2H-CuGaO2 [P6_3/mmc, #194] | PBE | volume of the unit cell (8 atoms) 90.85 Å³ | volume per atom 11.36 Å³
Al2Ga2SbAs3 [Cmm2, #35] | GFN1-xTB (tight binding) | unit cell volume (16 atoms) 382.5 Å³
Ag2ZnSiSe4 [Pmn21] | PET-OMat-S+D3(BJ) (machine-learned potential) | conventional cell volume (16 atoms) 380.1 Å³ | volume per atom 23.75 Å³
SrPb2O2Te [P2_1/m, #11] | r²SCAN+rVV10 | volume of the unit cell 293.6 Å³ | number of atoms in the cell 12